Calculated properties

SrCaMgAs2 in Cmc21, electrons by r2SCAN + SOC → maximum S²σ/τ at 600 K for abs(S) ≥ 100 μV/K 10 ×10¹⁰ W/(m K² s), maximum S²σ/τ at 900 K for abs(S) ≥ 100 μV/K 22 ×10¹⁰ W/(m K² s)
Ba3In2WO9 in P-3m1, electrons by r2SCAN + SOC → (PF/τ)_max (300 K) 21 ×10¹⁰ W/(m K² s), (PF/τ)_max (600 K) 20 ×10¹⁰ W/(m K² s), (PF/τ)_max (900 K) 17 ×10¹⁰ W/(m K² s)
B20 RuGe in P213, electrons by r2SCAN + SOC (remark: The undoped crystal's own electrons and holes change the coefficient by 10 μV/K or more up to 10²⁰ per cm³ at 300 K, up to 10²¹ at 600 K and up to 10²¹ at 900 K, and the second set's often at heavier doping and lower temperature too. Those values hang on the gap, and on giving electrons and holes the same relaxation time. HSE06 gives these bands a gap of 0.52 eV) → (PF/τ)_max (300 K) 44 ×10¹⁰ W/(m K² s), (PF/τ)_max (600 K) 43 ×10¹⁰ W/(m K² s), (PF/τ)_max (900 K) 19 ×10¹⁰ W/(m K² s)
Al5P3Se3 in Pmm2, holes by r2SCAN + SOC → (PF/τ)_max (300 K) 7.9 ×10¹⁰ W/(m K² s), (PF/τ)_max (600 K) 16 ×10¹⁰ W/(m K² s), (PF/τ)_max (900 K) 21 ×10¹⁰ W/(m K² s)
hexagonal BaZnOTe in P63mc, No. 186, holes in the valence band by r2SCAN + SOC → (PF/τ)_max (300 K) 5.0 ×10¹⁰ W/(m K² s), (PF/τ)_max (600 K) 11 ×10¹⁰ W/(m K² s), (PF/τ)_max (900 K) 18 ×10¹⁰ W/(m K² s)
CuAl3Se5 in P1, holes by HSE06 + SOC → (PF/τ)_max (300 K) 11 ×10¹⁰ W/(m K² s), (PF/τ)_max (600 K) 25 ×10¹⁰ W/(m K² s), (PF/τ)_max (900 K) 33 ×10¹⁰ W/(m K² s)
orthorhombic Ag2HgSnTe2Se2 in Fmm2, No. 42, electrons as charge carriers by r2SCAN + SOC (remark: The undoped crystal's own electrons and holes change the coefficient by 10 μV/K or more up to 10¹⁹ per cm³ at 300 K, up to 10¹⁹ at 600 K and up to 10²⁰ at 900 K, and the second set's often at heavier doping and lower temperature too. Those values hang on the overlap, and on giving electrons and holes the same relaxation time. r2SCAN can close a real gap. HSE06 gives these bands a gap of 0.12 eV) → maximum S²σ/τ at 300 K for abs(S) ≥ 100 μV/K 3.0 ×10¹⁰ W/(m K² s), maximum S²σ/τ at 600 K for abs(S) ≥ 100 μV/K 7.9 ×10¹⁰ W/(m K² s), maximum S²σ/τ at 900 K for abs(S) ≥ 100 μV/K 18 ×10¹⁰ W/(m K² s)
ThB2O5 in C2/c, holes by r2SCAN + SOC → (PF/τ)_max (300 K) 28 ×10¹⁰ W/(m K² s), (PF/τ)_max (600 K) 46 ×10¹⁰ W/(m K² s)
tetragonal Pt3Ge in I4/mcm, No. 140, electrons as charge carriers by r2SCAN + SOC (remark: The undoped crystal's own electrons and holes change the coefficient by 10 μV/K or more up to 10²⁰ per cm³ at 300 K, up to 10²¹ at 600 K and up to 10²¹ at 900 K, and the second set's often at heavier doping and lower temperature too. Those values, of which some even have their sign reversed, hang on the overlap, and on giving electrons and holes the same relaxation time. HSE06 gives these bands no gap) → (PF/τ)_max (300 K) 5.8 ×10¹⁰ W/(m K² s), (PF/τ)_max (600 K) 8.7 ×10¹⁰ W/(m K² s), (PF/τ)_max (900 K) 8.7 ×10¹⁰ W/(m K² s)
monoclinic CaRhF5 in C2/c, No. 15, holes in the valence band by r2SCAN + SOC (remark: The undoped crystal's own electrons and holes change the coefficient by 10 μV/K or more up to 10¹⁹ per cm³ at 900 K, and the second set's often at heavier doping and lower temperature too. Those values, of which some even have their sign reversed, hang on the gap, and on giving electrons and holes the same relaxation time. r2SCAN usually makes a gap too narrow. HSE06 gives these bands a gap of 3.11 eV; The holes are so heavy that they may hop rather than move in bands, which the calculation assumes) → (PF/τ)_max (300 K) 10 ×10¹⁰ W/(m K² s), (PF/τ)_max (600 K) 9.5 ×10¹⁰ W/(m K² s), (PF/τ)_max (900 K) 8.8 ×10¹⁰ W/(m K² s)
α-SrTa2O6, holes in the valence band by HSE06 + SOC (remark: The holes are so heavy that they may hop rather than move in bands, which the calculation assumes) → (PF/τ)_max (300 K) 12 ×10¹⁰ W/(m K² s), (PF/τ)_max (600 K) 14 ×10¹⁰ W/(m K² s), (PF/τ)_max (900 K) 15 ×10¹⁰ W/(m K² s)
Lu2TiO5 in C2/c, holes by r2SCAN + SOC → (PF/τ)_max (300 K) 12 ×10¹⁰ W/(m K² s), (PF/τ)_max (600 K) 18 ×10¹⁰ W/(m K² s), (PF/τ)_max (900 K) 18 ×10¹⁰ W/(m K² s)
hexagonal Mg2Ti3O8 in P63mc, No. 186, holes in the valence band by r2SCAN + SOC (remark: The holes are so heavy that they may hop rather than move in bands, which the calculation assumes) → (PF/τ)_max (300 K) 24 ×10¹⁰ W/(m K² s), (PF/τ)_max (600 K) 26 ×10¹⁰ W/(m K² s), (PF/τ)_max (900 K) 25 ×10¹⁰ W/(m K² s)
orthorhombic ordered W0.5Mo0.5O3 in Amm2, No. 38, electrons as charge carriers by r2SCAN + SOC → (PF/τ)_max (300 K) 22 ×10¹⁰ W/(m K² s), (PF/τ)_max (600 K) 48 ×10¹⁰ W/(m K² s), (PF/τ)_max (900 K) 74 ×10¹⁰ W/(m K² s)
2H-CuInO2 in P63/mmc, holes by r2SCAN + SOC (remark: The undoped crystal's own electrons and holes change the coefficient by 10 μV/K or more up to 10¹⁹ per cm³ at 600 K and up to 10²⁰ at 900 K, and the second set's often at heavier doping and lower temperature too. Those values, of which some even have their sign reversed, hang on the gap, and on giving electrons and holes the same relaxation time. r2SCAN usually makes a gap too narrow. HSE06 gives these bands a gap of 1.68 eV) → (PF/τ)_max (300 K) 46 ×10¹⁰ W/(m K² s), (PF/τ)_max (600 K) 70 ×10¹⁰ W/(m K² s), (PF/τ)_max (900 K) 79 ×10¹⁰ W/(m K² s)
full-Heusler YPd2Bi, electrons as charge carriers by r2SCAN + SOC (remark: The undoped crystal's own electrons and holes change the coefficient by 10 μV/K or more up to 10²¹ per cm³ at 300 K, up to 10²¹ at 600 K and up to 10²¹ at 900 K, and the second set's often at heavier doping and lower temperature too. Those values, of which some even have their sign reversed, hang on the overlap, and on giving electrons and holes the same relaxation time. HSE06 gives these bands no gap) → (PF/τ)_max (300 K) 1.8 ×10¹⁰ W/(m K² s), (PF/τ)_max (600 K) 3.8 ×10¹⁰ W/(m K² s), (PF/τ)_max (900 K) 5.7 ×10¹⁰ W/(m K² s)
cubic TlAlO2 in Fd-3m, No. 227, electrons as charge carriers by HSE06 + SOC → (PF/τ)_max (300 K) 31 ×10¹⁰ W/(m K² s), (PF/τ)_max (600 K) 60 ×10¹⁰ W/(m K² s), (PF/τ)_max (900 K) 78 ×10¹⁰ W/(m K² s)
LaLuO3 in R-3, electrons by HSE06 + SOC → maximum S²σ/τ at 300 K for abs(S) ≥ 100 μV/K 3.0 ×10¹⁰ W/(m K² s), maximum S²σ/τ at 600 K for abs(S) ≥ 100 μV/K 15 ×10¹⁰ W/(m K² s)
cubic ordered ZnSe0.25S0.75 in P-43m, No. 215, electrons as charge carriers by r2SCAN + SOC → (PF/τ)_max (300 K) 1.7 ×10¹⁰ W/(m K² s), (PF/τ)_max (600 K) 4.7 ×10¹⁰ W/(m K² s), (PF/τ)_max (900 K) 8.4 ×10¹⁰ W/(m K² s)
rhombohedral Lu3AlO6 in R-3, No. 148, electrons as charge carriers by r2SCAN + SOC → maximum S²σ/τ at 300 K for abs(S) ≥ 100 μV/K 2.7 ×10¹⁰ W/(m K² s), maximum S²σ/τ at 600 K for abs(S) ≥ 100 μV/K 6.9 ×10¹⁰ W/(m K² s), maximum S²σ/τ at 900 K for abs(S) ≥ 100 μV/K 12 ×10¹⁰ W/(m K² s)
hexagonal KSnAs in P63mc, No. 186, electrons as charge carriers by r2SCAN + SOC (remark: The undoped crystal's own electrons and holes change the coefficient by 10 μV/K or more up to 10¹⁸ per cm³ at 900 K, and the second set's often at heavier doping and lower temperature too. Those values hang on the gap, and on giving electrons and holes the same relaxation time. r2SCAN usually makes a gap too narrow. HSE06 gives these bands a gap of 0.87 eV) → maximum S²σ/τ at 300 K for abs(S) ≥ 100 μV/K 15 ×10¹⁰ W/(m K² s)
hexagonal ordered Sr0.5Ca0.5P in P-62m, No. 189, holes in the valence band by r2SCAN + SOC (remark: The undoped crystal's own electrons and holes change the coefficient by 10 μV/K or more up to 10¹⁹ per cm³ at 900 K, and the second set's often at heavier doping and lower temperature too. Those values hang on the gap, and on giving electrons and holes the same relaxation time. r2SCAN usually makes a gap too narrow. HSE06 gives these bands a gap of 1.11 eV) → (PF/τ)_max (300 K) 6.1 ×10¹⁰ W/(m K² s), (PF/τ)_max (600 K) 16 ×10¹⁰ W/(m K² s), (PF/τ)_max (900 K) 26 ×10¹⁰ W/(m K² s)
Zn2PdO4 in Imma, electrons by HSE06 + SOC → maximum S²σ/τ at 300 K for abs(S) ≥ 100 μV/K 11 ×10¹⁰ W/(m K² s)
TbSF in P4/nmm, electrons by DFT-HSE06 → (PF/τ)_max (300 K) 3.0 ×10¹⁰ W/(m K² s), (PF/τ)_max (600 K) 8.4 ×10¹⁰ W/(m K² s), (PF/τ)_max (900 K) 15 ×10¹⁰ W/(m K² s)